Calculated properties

ZnO(10-10)–V3B2 interface / r²SCAN / interfacial energy: 0.57 J/m²
SrSi on ZnO(000-1) / r²SCAN / interfacial energy: -3.19 J/m²
WSi2 on Si(001), with segregated C / r²SCAN / interfacial energy: 1.70 J/m²
InGaAs2(001)–Zn interface / r²SCAN / interfacial energy: 0.54 J/m²